rhombohedral PtCa3LiO6 [R-3c] was studied in r²SCAN, where its lithium electric field gradient (Vzz) equals -0.01 ×10²¹ V/m², its calcium electric field gradient (Vzz) equals -1.47 ×10²¹ V/m², its Ca quadrupolar asymmetry parameter ηQ equals 0.32, its abs(CQ) for Ca equals 1.45 MHz, its highest Ca NQR frequency equals 0.308 MHz and its oxygen electric field gradient (Vzz) equals 10.3 ×10²¹ V/m².
Within r²SCAN, triclinic Bi2O5S [P1] is found to have a sulfur electric field gradient (Vzz) of -19.1 ×10²¹ V/m², a S quadrupolar asymmetry parameter ηQ of 0.16, an abs(CQ) for S of 32.0 MHz and a highest S NQR frequency of 16.1 MHz.
tetragonal Al4ZnNi5 [P4/mmm] was studied in r²SCAN, where its zinc electric field gradient (Vzz) equals -0.29 ×10²¹ V/m², its Zn quadrupolar asymmetry parameter ηQ equals 0.00, its abs(CQ) for Zn equals 0.870 MHz and its highest Zn NQR frequency equals 0.261 MHz.
trigonal PtNiSr6 [P-31c] was studied in r²SCAN, where its strontium electric field gradient (Vzz) equals -5.95 ×10²¹ V/m², its abs(CQ) for Sr equals 43.9 MHz, its highest Sr NQR frequency equals 7.29 MHz and its Ni quadrupolar asymmetry parameter ηQ equals 0.00.
hexagonal NbSi2 was studied in r²SCAN, where its niobium electric field gradient (Vzz) equals 2.57 ×10²¹ V/m², its Nb quadrupolar asymmetry parameter ηQ equals 0.93, its abs(CQ) for Nb equals 19.9 MHz, its highest Nb NQR frequency equals 3.07 MHz, its silicon electric field gradient (Vzz) equals -2.59 ×10²¹ V/m² and its Si quadrupolar asymmetry parameter ηQ equals 0.53.
Within r2SCAN+rVV10, rhombohedral Al2AgKCl8 [R-3] is found to have an aluminum electric field gradient (Vzz) of -0.035 ×10²¹ V/m², an Al quadrupolar asymmetry parameter ηQ of 0.00, an abs(CQ) for Al of 0.124 MHz and a highest Al NQR frequency of 0.037 MHz.
Within r²SCAN, LaMgZn2Ge2 [P-3m1] is found to have a lanthanum electric field gradient (Vzz) of -1.18 ×10²¹ V/m², a La quadrupolar asymmetry parameter ηQ of 0.00, an abs(CQ) for La of 5.87 MHz, a highest La NQR frequency of 1.26 MHz, a magnesium electric field gradient (Vzz) of -0.35 ×10²¹ V/m² and a Mg quadrupolar asymmetry parameter ηQ of 0.00.
Within r2SCAN+rVV10, monoclinic C12H8Br2S [Pc] is found to have a sulfur electric field gradient (Vzz) of 18.3 ×10²¹ V/m², a S quadrupolar asymmetry parameter ηQ of 0.70, an abs(CQ) for S of 30.7 MHz and a highest S NQR frequency of 16.6 MHz.
Within r2SCAN+U, CoFeAlO4 [P4122] is found to have an aluminum electric field gradient (Vzz) of -0.51 ×10²¹ V/m², an Al quadrupolar asymmetry parameter ηQ of 0.25, an abs(CQ) for Al of 1.82 MHz and a highest Al NQR frequency of 0.538 MHz.
Within r2SCAN+rVV10, trigonal SrTlRbCl6 [P-31c] is found to have a strontium electric field gradient (Vzz) of 2.49 ×10²¹ V/m², a Sr quadrupolar asymmetry parameter ηQ of 0.00, an abs(CQ) for Sr of 18.4 MHz, a highest Sr NQR frequency of 3.06 MHz, a chlorine electric field gradient (Vzz) of 12.6 ×10²¹ V/m² and a Cl quadrupolar asymmetry parameter ηQ of 0.27.
Within r²SCAN, SrBiO3 [R-3] is found to have an oxygen electric field gradient (Vzz) of 9.62 ×10²¹ V/m², an O quadrupolar asymmetry parameter ηQ of 0.27, an abs(CQ) for O of 5.96 MHz and a highest O NQR frequency of 1.76 MHz.
rhombohedral Y3CeCs4S8 [R-3m] was studied in r2SCAN+rVV10, where its yttrium electric field gradient (Vzz) equals 2.58 ×10²¹ V/m² and its Y quadrupolar asymmetry parameter ηQ equals 0.21.
orthorhombic RuTh2B10 [Pbam] was studied in r²SCAN, where its thorium electric field gradient (Vzz) equals 12.0 ×10²¹ V/m², its Th quadrupolar asymmetry parameter ηQ equals 0.02, its abs(CQ) for Th equals 903 MHz, its highest Th NQR frequency equals 271 MHz, its ruthenium electric field gradient (Vzz) equals -1.88 ×10²¹ V/m² and its Ru quadrupolar asymmetry parameter ηQ equals 0.20.
Within r2SCAN+rVV10, trigonal Li2PtO6H6 [P-3] is found to have a lithium electric field gradient (Vzz) of 0.029 ×10²¹ V/m², a Li quadrupolar asymmetry parameter ηQ of 0.00, an abs(CQ) for Li of 0.028 MHz, a highest Li NQR frequency of 0.014 MHz, an oxygen electric field gradient (Vzz) of -12.7 ×10²¹ V/m² and an O quadrupolar asymmetry parameter ηQ of 0.77.
orthorhombic Au3Pd2 [Cmcm] was studied in r²SCAN, where its palladium electric field gradient (Vzz) equals 0.60 ×10²¹ V/m², its Pd quadrupolar asymmetry parameter ηQ equals 0.53, its abs(CQ) for Pd equals 9.55 MHz and its highest Pd NQR frequency equals 2.73 MHz.
Within r²SCAN, rhombohedral RhCuS2 [R-3m] is found to have a copper electric field gradient (Vzz) of -10.4 ×10²¹ V/m², a Cu quadrupolar asymmetry parameter ηQ of 0.00, an abs(CQ) for Cu of 55.2 MHz, a highest Cu NQR frequency of 27.6 MHz, a rhodium electric field gradient (Vzz) of 4.91 ×10²¹ V/m² and a Rh quadrupolar asymmetry parameter ηQ of 0.00.